{"formula": "Ni₄MgP₂", "sg": "No. 136", "xc": "r2SCAN meta-GGA", "bulk resistivity times mean free path along the axis where the product is largest [×10⁻¹⁶ Ω m²]": 17.3}
{"formula": "Zr2Zn15Al2", "sg": "R-3m", "xc": "r2SCAN meta-GGA", "bulk resistivity times mean free path along the axis where the product is largest [×10⁻¹⁶ Ω m²]": 22.5}
{"formula": "Co₂MoNb₃", "sg": "No. 42", "xc": "r2SCAN meta-GGA", "bulk resistivity times mean free path along the axis where the product is largest [×10⁻¹⁶ Ω m²]": 15.7}
{"formula": "Bi₃Zr₅N", "sg": "No. 193", "xc": "r2SCAN meta-GGA", "bulk resistivity times mean free path along the axis where the product is largest [×10⁻¹⁶ Ω m²]": 38.4}
{"formula": "AlCa₂Ge₃", "sg": "No. 62", "xc": "r2SCAN meta-GGA", "bulk resistivity times mean free path along the axis where the product is largest [×10⁻¹⁶ Ω m²]": 238}
{"formula": "Pt₁₂Ni₆Fe", "sg": "No. 148", "xc": "r2SCAN meta-GGA", "bulk resistivity times mean free path along the axis where the product is largest [×10⁻¹⁶ Ω m²]": 15.5, "degree of spin polarization of the current [%]": 44}
{"formula": "ZnAg₂Mg₂", "sg": "No. 12", "xc": "r2SCAN meta-GGA", "bulk resistivity times mean free path along the axis where the product is largest [×10⁻¹⁶ Ω m²]": 12.7}
{"formula": "Al₂IrTa", "sg": "No. 123", "xc": "r2SCAN meta-GGA", "bulk resistivity times mean free path along the axis where the product is largest [×10⁻¹⁶ Ω m²]": 16.8}